## cubic In2Ge2O7
r2SCAN results
n(Ge 4p) per atom summed over filled states: 1.0
DOS-weighted average of E − E_VBM over occupied Ge 4p states: -4.43 eV
n(O 2p) per atom summed over filled states: 5.0
DOS-weighted average of E − E_VBM over occupied O 2p states: -2.68 eV

## BaScGe in P4/nmm
r2SCAN results
DOS(EF): 0.40 per eV per atom

## RbAg2Zn2Br7 in R32
r²SCAN+rVV10 results
electron eff. mass (ab plane): 0.34 m_e
electron m* (∥ c): 0.55 m_e

## Na2SO4·8H2O in P-1
r²SCAN+rVV10 shifted to the HSE06 gap results
refractive index at 589 nm in a direction 45° from the a axis: 1.48
refractive index at 589 nm in a direction 46° from the a axis: 1.48
589 nm refractive index for polarization 38° off the c-axis: 1.49

## Y4Pt3Ag in Pm
r2SCAN results
average QTAIM charge of Y: 1.71 e
average QTAIM charge of Pt: -1.90 e
average QTAIM charge of Ag: -1.14 e

## BiMgVO5 in P21/c, chromium at the magnesium position
HSE06 results
remark: further charges may be stable
double donor level (2+/+) above Ev: 0.58 eV
double donor level (2+/+) below Ec: 3.82 eV
donor level (+/0) above Ev: 3.73 eV
donor level (+/0) below Ec: 0.67 eV

## berlinite (AlPO4) in P3121, Ti on Al's site
r²SCAN with HSE06 band edges results
zero-phonon energy for hole capture at a centre of charge 0: 4.36 eV
Franck-Condon shift dFC for capture of a hole by a center of charge 0: 1.33 eV
⟨ħω⟩ (h⁺ capture, initial q = 0): 105 meV
lower-bound Huang-Rhys factor for capture of a hole by the defect with charge 0: 12.7
classical energy barrier for hole capture by multiphonon emission at charge 0: 1.72 eV
peak emission energy Eem for hole capture at charge 0 (if radiative): 3.03 eV

## MnZnGa2 in P4/mmm
r2SCAN results
n(Mn 3d) per atom summed over filled states: 5.7
band center ε_3d − EF of occupied Mn states: -3.04 eV
n(Zn 3d) per atom summed over filled states: 9.9
band center ε_3d − EF of occupied Zn states: -8.09 eV
n(Ga 4s) per atom summed over filled states: 1.2
band center ε_4s − EF of occupied Ga states: -7.04 eV

## Ba2HfSe4 in I4/mmm
r²SCAN with spin–orbit coupling results
remark: The undoped crystal's own electrons and holes change the coefficient by 10 μV/K or more up to 10¹⁸ per cm³ at 600 K and up to 10¹⁹ at 900 K, and the second set's often at heavier doping and lower temperature too. Those values, of which some even have their sign reversed, hang on the gap, and on giving electrons and holes the same relaxation time. r2SCAN usually makes a gap too narrow. HSE06 gives these bands a gap of 1.12 eV
intrinsic Seebeck coefficient at 600 K with DOS scattering: -697 uV/K
intrinsic Seebeck coefficient at 900 K with DOS scattering: -478 uV/K

## Mg2HfO4 in Fd-3m, n-type carriers
HSE06 with spin–orbit coupling results
Seebeck coefficient α for a doping density of 1e+18/cm³ at 900 K: -516 uV/K
Seebeck coefficient α for a doping density of 1e+19/cm³ at 900 K: -320 uV/K
Seebeck coefficient α for a doping density of 1e+20/cm³ at 900 K: -141 uV/K

## AlB2-type ZrB2, +6.75% [11-20]/[1-100] shear strain
r2SCAN results
lowest zone-centre optic mode frequency (negative when imaginary): 424.7 cm⁻¹

## GaAl3 in R-3m, spin-orbit: if heavy
r²SCAN with the coupling to phonons results
Sommerfeld coefficient γ (r2SCAN, SOC-corrected where applicable): 5.43 mJ/(mol K²)

## RbMg2Cl5 in Cmcm
r²SCAN+rVV10 shifted to the HSE06 gap results
long-wavelength limit of the optical refractive index n∞: 1.69
optical dielectric constant: 2.87
optical constant n at 589 nm: 1.71
double refraction at long wavelengths: 0.008
birefringence at 589 nm: 0.009
Abbe number Vd: 50

## CaFe2B2 in I4/mmm, under 2 GPa
PBEsol results
density of states N(E) averaged over approximately EF ± 0.2 eV: 0.639 states/eV per atom
spin polarization near the Fermi level: -40.97 %
maximum site-projected spin moment: 0.866 Bohr magnetons

## La4Mg3Ga in R-3m, -1.5% [1-100] uniaxial strain
PBEsol results
remark: without LO-TO splitting
highest phonon wavenumber at q = 0 (without LO–TO splitting): 215 cm⁻¹

## Cu2Ag2AuZn2 in C2/m
r2SCAN results
n(Cu 3d) per atom summed over filled states: 9.8
band center ε_3d − EF of occupied Cu states: -2.82 eV
n(Ag 4d) per atom summed over filled states: 9.9
band center ε_4d − EF of occupied Ag states: -5.33 eV
n(Au 5d) per atom summed over filled states: 9.8
band center ε_5d − EF of occupied Au states: -5.08 eV